Computed values

Q: What does r2SCAN+rVV10 give for Sc3Bi2As [Fddd]?
A: The D(E$_F$) with spin-orbit interaction is 0.17 per eV per atom.

Task: estimate the r2SCAN result for GaTi$_2$ZrC [P4/mmm, tetragonal].
Answer: Bader volume averaged over Zr sites 14.8 Å^3, Bader volume averaged over Ti sites 11.7 Å^3, Bader volume averaged over Ga sites 26.0 Å^3 and Bader volume averaged over C sites 14.1 Å^3

Task: estimate the r2SCAN+D3(BJ) result for Zn$_{\mathrm{Ga}}$ in Ba$_3$Ga$_3$Si$_2$TaO$_{14}$ [P321, trigonal] (1 out of 6).
Answer: total spin magnetic moment of the cell 1 μ_B and maximum atom-resolved spin moment 0.308 μ_B

Q: What does r2SCAN give for bilayer ruthenate Ca$_3$Ru$_2$O$_7$?
A: The Bader volume averaged over Ca sites is 11.6 Å^3, the Bader volume averaged over Ru sites is 10.5 Å^3 and the Bader volume averaged over O sites is 12.7 Å^3.